Formula	Space group	Theory	Electron density of states mass [m_e]	Effective density of conduction states at 300 K [per cm³]	Distance to the next conduction band [eV]	Hole mass [m_e]	Hole density of states mass [m_e]	Effective density of valence states at 300 K [per cm³]
Li5InBr8	F-43m	r²SCAN+rVV10	0.31	4.4e+18	3.28	2.2	7.0	4.7e+20